Computed values

formula  symmetry  system  theory  remark  result
GaAl2F7  Pmc21, #26  -  DD-RSH-CAM with spin-orbit coupling  -  calculated band gap 2.34 eV
NiRuIr  Imm2  -  r²SCAN  -  interband ε2 (3 eV) 19; interband ε2 (5 eV) 6.4
Ba2TiS4  Pnma, #62  Nb_Ti center  r2SCAN+rVV10 with HSE06 band edges  further charges may be stable  zero phonon line (hole capture at charge 0) 2.23 eV; relaxation energy (hole capture at charge 0) 0.50 eV; mean phonon energy (hole capture at charge 0) 33 meV; lower bound on the Huang Rhys factor (hole capture at charge 0) 15.2; classical barrier to nonradiative capture (hole capture at charge 0) 1.50 eV; emission peak if radiative (hole capture at charge 0) 1.73 eV
Sr3ScP3  P21/c  Sr on Sc's site  r2SCAN+rVV10 with HSE06 band edges  further charges may be stable  transition level above valence band (+3/-1) 0.58 eV; transition level below conduction band (+3/-1) 1.77 eV
TiCrIrAl  F-43m, #216  -  r²SCAN  -  sizes of spin moments (with spin-orbit coupling, Ti) 0.24 μB; net spin moment (with spin-orbit coupling) 2.00 μB per formula unit
CaHBr  P4/nmm, #129  at T = 300 K  r2SCAN+rVV10  -  median speed (heat carriers along the best direction) 2.0 km/s; median lifetime (heat carriers along the best direction) 6.6 ps
monoclinic ZrO2  P21/c, #14  Al_Zr-Sr_Zr  HSE  the host may rearrange around Al_Zr–Sr_Zr(0); shallow levels aren't counted  highest stable charge 0 e
In3Ga4As7  R3m, #160  -  r²SCAN  -  lowest optical phonon at the zone centre (negative if imaginary) 29.83 cm⁻¹; mean lattice thermal conductivity at 300 K 16.07 W/(m K); lattice thermal conductivity across the c axis at 300 K 17.95 W/(m K); lattice thermal conductivity along the c axis at 300 K 12.31 W/(m K); mean lattice thermal conductivity at 300 K with a single isotope of each element 16.21 W/(m K)
Pt3Cu  R-3m, #166  -  r²SCAN  -  permittivity at 633 nm (ε1) -18; permittivity at 633 nm (ε2) 21
Gd2CN2O2  P-3m1, #164  -0.8% biaxial strain parallel to (0001)  HSE  -  net magnetic moment 2.00 μB per atom
Y6Pt5Ag  Immm, #71  -  r²SCAN  -  resistivity times mean free path along worst axis 13.9 ×10⁻¹⁶ Ω m²
Cu2MgIn2S5  Cm  -  r²SCAN  -  energy above hull 23 meV/atom; cohesive energy 3.73 eV/atom; density 4.18 g/cm³